First-principles data

Zr$_8$Ge$_7$OsO$_{32}$ [C2, #5] by PBE0 => calculated energy band gap 2.99 eV
Zr$_4$C$_2$PSe [P$\bar{6}$m2, #187] by r2SCAN => ΔE$_f$ -1.35 eV atom⁻¹
TmFe2O4 [C2/m] by r2SCAN+U => electronic density of states at the Fermi level N(E$_F$) 0.15 per eV per atom
In4GaAs5 [I-4] by PBEsol => min. optical phonon freq. at Γ (imag. as negative) 60.12 1/cm
Sr$_2$IrO$_4$ [P4/mmm, #123], under biaxial strain of -3% in the (100) plane, other dimensions fixed by HLE16 => total magnetic moment per atom 0.00 μB/atom [expt.: unstrained Sr2IrO4 (I41/acd): saturation moment per atom = 0.0071 μB (polycrystal, 5 K, weak ferromagnet, moment at 70 kOe, vibrating sample magnetometer)]
Fe$_6$O$_5$F$_7$ [P1, #1] by HSE06 => calculated smallest direct band-gap energy E$_g$,dir 1.80 eV
NiCr5S8 [P-1] by r2SCAN => electronic density of states at the Fermi level N(E$_F$) 0.21 per eV per atom
Ca$_5$Ge$_3$ [I4/mcm, #140], p-type conduction by r2SCAN + SOC (remark: The undoped crystal's own electrons and holes change the coefficient by 10 μV/K or more up to 10²¹ per cm³ at 300 K, up to 10²¹ at 600 K and up to 10²¹ at 900 K, and the second set's often at heavier doping and lower temperature too. Those values, of which some even have their sign reversed, hang on the overlap, and on giving electrons and holes the same relaxation time. r2SCAN can close a real gap. HSE06 gives these bands no gap) => absolute Seebeck coefficient S(T = 600 K) at doping level N = 1e+18 cm⁻³ -31 μV/K, absolute Seebeck coefficient S(T = 600 K) at doping level N = 1e+19 cm⁻³ -31 μV/K, absolute Seebeck coefficient S(T = 600 K) at doping level N = 1e+20 cm⁻³ -23 μV/K, absolute Seebeck coefficient S(T = 600 K) at doping level N = 1e+21 cm⁻³ 36 μV/K
Ti$_2$Nb$_4$Zn$_3$C$_3$ [C2/c, #15] by r2SCAN => average volume of titanium atoms by Bader partitioning 9.7 Å³, average volume of niobium atoms by Bader partitioning 14.3 Å³, average volume of zinc atoms by Bader partitioning 19.5 Å³, average volume of carbon atoms by Bader partitioning 11.7 Å³
SrCaSb [I4/mmm], holes by r2SCAN + SOC (remark: The undoped crystal's own electrons and holes change the coefficient by 10 μV/K or more up to 10¹⁸ per cm³ at 300 K, up to 10²⁰ at 600 K and up to 10²¹ at 900 K, and the second set's often at heavier doping and lower temperature too. Those values, of which some even have their sign reversed, hang on the gap, and on giving electrons and holes the same relaxation time. r2SCAN usually makes a gap too narrow) => maximum S²σ/τ at 300 K 12 ×10¹⁰ W/(m K² s), maximum S²σ/τ at 600 K 16 ×10¹⁰ W/(m K² s)
Ba$_2$AgZrSe$_5$ [Cmc2$_1$, #36] by r2SCAN+rVV10 => plasma energy 1.52 eV, root mean square (RMS) electron velocity on the Fermi surface 2.55 ×10⁵ m/s, ρ$_{0λ}$ product 56.5 ×10⁻¹⁶ Ω m², lowest plasma frequency ω$_p$ 0.55 eV, maximum plasma energy ħω_p 2.02 eV, product of bulk resistivity and mean free path (ρ$_{0λ}$) along the optimal axis 33.7 ×10⁻¹⁶ Ω m²
CaPt$_2$Ga$_2$ [I4/mmm, #139], (100) surface, t$_{film}$ = 8.2 Å by optB88-vdW => work function φ 3.98 eV
Ca$_2$ZnO$_3$ [Cc, #9] by r2SCAN (remark: doubtful) => direction-averaged hole mass m$_h$ (harmonic mean) 3.511 mₑ
Bi2O2(SO4) [C2/c] by r2SCAN => calculated energy band gap 3.34 eV
LiYAuTl [F$\bar{4}$3m, #216] by PBEsol (remark: doubtful: the gap is so narrow that the bands may be crossed or inverted) => calculated E$_g$ (direct) 1.051 eV
A15 Cr$_3$Ge, under biaxial strain of -3% in the (001) plane, other dimensions fixed by HSE06 => min. optical phonon freq. at Γ (imag. as negative) 168.3 1/cm
CuZn(SeO$_3$)$_2$ [P2$_1$/c, #14] by r2SCAN+U => Θ$_{CW}$ 9.0 K
Ba2CaV2O8 [R-3m] by r2SCAN (remark: has imaginary modes) => high-frequency dielectric constant ε$_∞$ 3.70, index of refraction 1.92, birefringence δ 0.033, sub-bandgap reflectance 0.100, α$_e$ 22.1 Å³ per formula unit, highest polar longitudinal optical phonon frequency 1013 1/cm
α-MgCl2 [R-3m], at 600 K by r2SCAN+rVV10 => lattice contribution to the thermal conductivity 3.5 W/m·K, lattice contribution to thermal conductivity in the isotopically pure limit 3.5 W/m·K, κ$_{ph}$ with boundary scattering for 100 nm grains 3.0 W/m·K, phononic thermal diffusivity 1.9 mm²/s, isochoric volumetric heat capacity 1.83 MJ/(m³ K), heat-capacity-weighted mean anharmonic linewidth relative to frequency (%) 5.3
AgAl$_9$P$_4$Se$_8$ [C2, #5], (001) surface by r2SCAN => surface IP 5.56 eV
ordered CsAuTe$_{0.5}$Se$_{0.5}$ [Amm2, #38], m/n superlattice, m = 1, n = 1 by PET-OMAD-S (machine-learned potential) => average volume per atom 38.2 Å³/atom
Mn$_5$GeSi$_2$ [Amm2, #38] by r2SCAN => ΔE$_f$ -0.31 eV atom⁻¹
C49 HfSi2 [Cmcm], at 600 K by r2SCAN => median group velocity of heat-carrying phonons along the direction of lowest thermal conductivity 2.5 km s⁻¹, median lifetime of the phonons responsible for heat conduction along the hardest heat-flow direction 19 ps
LaScRh$_2$Ga$_2$ [P$\bar{3}$m1, #164] by r2SCAN => La 5d partial density of states at the Fermi level per eV per La atom 0.94, La 4f partial density of states at the Fermi level per eV per La atom 0.16, Sc 3d partial density of states at the Fermi level per eV per Sc atom 0.52, Rh 4d partial density of states at the Fermi level per eV per Rh atom 0.45, Ga 4s partial density of states at the Fermi level per eV per Ga atom 0.023, Ga 4p partial density of states at the Fermi level per eV per Ga atom 0.85
EuClF [P4/nmm, #129], absolute temperature 300 K by r2SCAN => κ$_L$,a 3.5 W/m·K, b-direction phonon thermal conductivity k$_{ph}$ 3.5 W/m·K, lattice thermal conductivity along [001] 1.9 W/m·K
Fe$_3$GeSi$_2$ [P6/mmm, #191] by r2SCAN => largest atom-resolved magnetic moment 2.02 Bohr magnetons, magnetization 0.00 T, absolute spin polarisation at the Fermi level 0.00 %, magnetic energy difference ΔE = E$_{other}$ − E$_{FM}$ (lowest-energy other order) -20.6 meV per magnetic atom
BaYCu2O5 [P4/mmm] by r2SCAN => largest sphere-integrated spin magnetic moment 0.64 Bohr magnetons
Ca3Er2PuN6 [No. 12] by r2SCAN => valence-band effective DOS at 300 K 3.8e+19 cm^-3, valence-band separation E$_{v1}$ − E$_{v2}$ within the VBM spin channel 0.81 eV, energy distance to the opposite-spin VBM 1.04 eV
CaCTeO$_5$ [Pbca, #61], absolute temperature 600 K by r2SCAN => median phonon mean free path for heat conduction 8.8 nm, v$_{median}$ of heat-carrying phonons 2.6 km s⁻¹, κ-weighted median phonon relaxation time 3.2 ps
spinel Y$_2$ZnSe$_4$, antisite Zn on the Y sublattice (Zn$_{Y}$), at the chemical potential limit most favorable to the defect by r2SCAN+rVV10 with HSE06 band edges => formation energy E$_f$ of the defect with charge +1 for a Fermi level at the top of the valence band 1.66 eV, formation energy E$_f$ of the defect with charge 0 for a Fermi level at the top of the valence band 1.70 eV, formation energy E$_f$ of the defect with charge -1 for a Fermi level at the top of the valence band 2.12 eV
Mn2FeB2 [Cmmm] by r2SCAN => total magnetic moment per atom 1.34 μB/atom
ThIr$_2$Si$_2$ [P4/nmm, #129], (100) surface, ThIr$_2$Si$_2$ termination above ThIr$_2$Si$_2$ by r2SCAN => work function φ 4.23 eV